Compound	Space group	measured	Method	Result
Rb4Br3F	P2/c, #13	-	r²SCAN+rVV10	energy above the convex hull 60 meV per atom; E_coh per atom 3.24 eV per atom; density 3.53 g/cm3
K2InSn2Cl7 (potassium indium tin chloride)	Imm2, #44	-	r²SCAN+rVV10	energy above the convex hull 119 meV per atom; E_coh per atom 3.19 eV per atom; density 2.81 g/cm3; DFT+SOC formation energy -1.464 eV per atom
CsLiHfSe3 (cesium lithium hafnium selenide)	P2_1/m, #11	-	r²SCAN+rVV10	energy above the convex hull 1 meV per atom; E_coh per atom 4.44 eV per atom; density 5.48 g/cm3; DFT+SOC formation energy -1.572 eV per atom
Ba3Cr2O8	Cc	Ba3Cr2O8 (hexagonal, R-3m): density = 5.25 g/cm³ (298 K)	r²SCAN+U	energy above the convex hull 0.0 meV per atom; density 5.24 g/cm3